DFT results

formula, symmetry, system, method, remark, result, experimental value
PbCs2Cl2F2, "I4/mmm, No. 139", -, r2SCAN+rVV10, -, ρ_calc 4.77 g/cc; decomposition energy (negative if stable) 29 meV/atom; cohesive energy 3.71 eV atom⁻¹, -
BeTe, F-43m, -, r2SCAN+rVV10, -, ρ_calc 5.06 g/cc; decomposition energy (negative if stable) -461 meV/atom; cohesive energy 3.66 eV atom⁻¹, "density 5.09 g/cm³ (zincblende, calculated density), cohesive energy 661 kJ/mol (heats of formation)"
Zn4CaO5, "P3m1, No. 156", -, r²SCAN, -, ρ_calc 4.94 g/cc; decomposition energy (negative if stable) 100 meV/atom; cohesive energy 4.07 eV atom⁻¹, -
a-Hf0.6Y0.34Si0.06O1.83, -, -, r2SCAN+rVV10, a learned potential made the glass, density d 7.76 g/cc, -
HgKAs, "P63/mmc, No. 194", -, r2SCAN+rVV10, -, ρ_calc 6.01 g/cc; decomposition energy (negative if stable) -40 meV/atom; cohesive energy 2.02 eV atom⁻¹; Fermi-level density of states 0.03 per eV per atom, -
AlAuCu2, "I4/mmm, No. 139", without spin polarization, r²SCAN, -, ρ_calc 10.72 g/cc; cohesive energy 3.94 eV atom⁻¹; Fermi-level density of states 0.265 per eV per atom, -
defect-spinel aluminium sulfide, -, -, HSE, -, ρ_calc 2.69 g/cc, "Al2S3 (wurtzite, P63mc): density 2.55 g/cm³"
Al7Mo4Ce4C3, "P-1, No. 2", -, r²SCAN, -, ρ_calc 6.24 g/cc, -
amorphous Ge5Se81S14, -, -, r2SCAN+rVV10, a learned potential made the glass, volumetric mass density 3.939 g/cc; Young's modulus of elasticity 11.659 GPa; mean coordination number ⟨r⟩ 2.103; average bond distance 2.324 angstrom; E_form 0.049 eV atom⁻¹, -
a-AlYOx (Al:Y = 50:50), -, -, r2SCAN+rVV10, a learned potential made the glass, density d 4.26 g/cc, -
a-Se0.64Sb0.2Ge0.16, -, -, r2SCAN+rVV10, a learned potential made the glass, density d 4.68 g/cc, -
IrCoSc2Si2, "Pmc21, No. 26", -, r²SCAN, -, ρ_calc 7.20 g/cc; decomposition energy (negative if stable) 10 meV/atom; cohesive energy 5.87 eV atom⁻¹; Fermi-level density of states 0.29 per eV per atom, -
vanadium disilicide, "I4/mmm, No. 139", -, r²SCAN, -, ρ_calc 4.72 g/cc; decomposition energy (negative if stable) 74 meV/atom; cohesive energy 5.05 eV atom⁻¹; Fermi-level density of states 0.38 per eV per atom, "VSi2 (hexagonal, P6222): density 4.7 g/cm³"
NbZrC2, "R-3m, No. 166", -, r²SCAN, -, ρ_calc 7.15 g/cc; decomposition energy (negative if stable) -4 meV/atom; cohesive energy 7.67 eV atom⁻¹; Fermi-level density of states 0.31 per eV per atom, -
AlGa8V11C4, "C2, No. 5", without spin polarization, r²SCAN, -, ρ_calc 6.84 g/cc; cohesive energy 4.91 eV atom⁻¹; Fermi-level density of states 0.501 per eV per atom, -
WTiO4, "Cmmm, No. 65", -, r2SCAN+U, -, ρ_calc 7.41 g/cc; decomposition energy (negative if stable) 20 meV/atom, -